r2SCAN with HSE06 band edges run on strontium orthogermanate (Sr2GeO4) (Fddd, orthorhombic), F-on-O substitution, in the growth that favours it most finished: energy of formation for net charge +1 with the electron chemical potential at the VBM = -1.92 eV, energy of formation for net charge 0 with the electron chemical potential at the VBM = 2.08 eV, energy of formation for net charge -1 with the electron chemical potential at the VBM = 5.56 eV
r2SCAN with HSE06 band edges run on 15R-zinc sulphide, Cl-on-S substitution, site 3a at 0 0 0.58, in the growth that favours it most finished: energy of formation for net charge +1 with the electron chemical potential at the VBM = -1.39 eV, energy of formation for net charge -1 with the electron chemical potential at the VBM = 5.16 eV
r2SCAN with HSE06 band edges run on antifluorite Mg2Ge (Fm-3m), Ge vacancy, in the growth that favours it most (remark: further charges may be stable) finished: energy of formation for net charge +2 with the electron chemical potential at the VBM = 1.50 eV, energy of formation for net charge +1 with the electron chemical potential at the VBM = 1.97 eV, energy of formation for net charge 0 with the electron chemical potential at the VBM = 2.48 eV
r2SCAN+rVV10 with HSE06 band edges run on Au1 Na2 Sb1 (Cmcm, orthorhombic), Sn-on-Sb substitution, in the growth that favours it most finished: energy of formation for net charge +2 with the electron chemical potential at the VBM = 1.41 eV, energy of formation for net charge 0 with the electron chemical potential at the VBM = 0.68 eV, energy of formation for net charge -1 with the electron chemical potential at the VBM = 1.10 eV
r2SCAN+rVV10 with HSE06 band edges run on Ga2AlSb3 (I-4m2), Al on Ga's site, in the growth that favours it most finished: energy of formation for net charge 0 with the electron chemical potential at the VBM = 0.03 eV
r2SCAN with HSE06 band edges run on Cu2 In1 O4 Sc1 (P-3m1, trigonal), Sc-on-In antisite, in the growth that favours it most finished: energy of formation for net charge 0 with the electron chemical potential at the VBM = 0.12 eV
r2SCAN with HSE06 band edges run on Sr3BN3 (P4/mmm), La on Sr's site, site 1a at 0 0 0, in the growth that favours it most (remark: further charges may be stable) finished: energy of formation for net charge +1 with the electron chemical potential at the VBM = -0.98 eV
r2SCAN with HSE06 band edges run on stannite copper magnesium tin sulfide, Sm-on-Cu substitution, in the growth that favours it most (remark: further charges may be stable) finished: energy of formation for net charge +2 with the electron chemical potential at the VBM = 1.00 eV, energy of formation for net charge +1 with the electron chemical potential at the VBM = 2.15 eV, energy of formation for net charge 0 with the electron chemical potential at the VBM = 3.00 eV
r2SCAN with HSE06 band edges run on 2H-CuAlO2 (P63/mmc), Cu vacancy, in the growth that favours it most finished: energy of formation for net charge 0 with the electron chemical potential at the VBM = 1.79 eV, energy of formation for net charge -1 with the electron chemical potential at the VBM = 1.96 eV
r2SCAN with HSE06 band edges run on BaSm2PtO5 (P4/mbm), Pt on Ba's site, in the growth that favours it most finished: energy of formation for net charge +2 with the electron chemical potential at the VBM = 2.67 eV, energy of formation for net charge +1 with the electron chemical potential at the VBM = 3.08 eV, energy of formation for net charge 0 with the electron chemical potential at the VBM = 3.88 eV, energy of formation for net charge -1 with the electron chemical potential at the VBM = 4.99 eV, energy of formation for net charge -2 with the electron chemical potential at the VBM = 7.13 eV
r2SCAN with HSE06 band edges run on cotunnite-type calcium hydride, Ca vacancy defect, in the growth that favours it most finished: energy of formation for net charge +2 with the electron chemical potential at the VBM = 0.38 eV, energy of formation for net charge +1 with the electron chemical potential at the VBM = 2.77 eV, energy of formation for net charge 0 with the electron chemical potential at the VBM = 3.65 eV, energy of formation for net charge -2 with the electron chemical potential at the VBM = 8.28 eV
r2SCAN with HSE06 band edges run on ordered Mg0.25Zn0.75Se (I-42m, tetragonal), Li-on-Mg substitution, in the growth that favours it most (remark: further charges may be stable) finished: energy of formation for net charge +1 with the electron chemical potential at the VBM = 1.07 eV, energy of formation for net charge 0 with the electron chemical potential at the VBM = 0.97 eV, energy of formation for net charge -1 with the electron chemical potential at the VBM = 1.36 eV
r2SCAN with HSE06 band edges run on wurtzite beryllium telluride, Cu in an interstitial position, in the growth that favours it most finished: energy of formation for net charge +1 with the electron chemical potential at the VBM = 0.78 eV, energy of formation for net charge 0 with the electron chemical potential at the VBM = 2.78 eV, energy of formation for net charge -1 with the electron chemical potential at the VBM = 5.19 eV
r2SCAN with HSE06 band edges run on zinc blende aluminium phosphide, Ti-on-Al substitution, in the growth that favours it most finished: energy of formation for net charge +1 with the electron chemical potential at the VBM = 0.69 eV, energy of formation for net charge 0 with the electron chemical potential at the VBM = 2.04 eV, energy of formation for net charge -1 with the electron chemical potential at the VBM = 4.25 eV, energy of formation for net charge -2 with the electron chemical potential at the VBM = 7.50 eV
r2SCAN+rVV10 with HSE06 band edges run on rock salt strontium selenide (Fm-3m, cubic), Ba-on-Sr substitution, in the growth that favours it most finished: energy of formation for net charge 0 with the electron chemical potential at the VBM = 0.28 eV
r2SCAN with HSE06 band edges run on Ag2MgSnS4 (I-4), S vacancy, in the growth that favours it most (remark: further charges may be stable) finished: energy of formation for net charge +2 with the electron chemical potential at the VBM = 0.71 eV, energy of formation for net charge +1 with the electron chemical potential at the VBM = 1.13 eV, energy of formation for net charge 0 with the electron chemical potential at the VBM = 1.65 eV